crystal & space group & functional & result \\
\hline
MgCdSSe & Pmm2, #25 & PBE & unit cell volume 105.4 Å³; number of formula units Z 1 \\
HfZr2IrAu2Al3 & Amm2, #38 & r2SCAN & unit cell volume 324.2 Å³; number of atoms in the cell 18; volume per atom 18.01 Å³ \\
Ta2NbN3 & P3 & r2SCAN & unit cell volume 137.1 Å³; number of formula units Z 2 \\
InSc2Ni & P4/mmm & MACE-MPA-0 (machine-learned potential) & unit cell volume 76.81 Å³; number of formula units Z 1 \\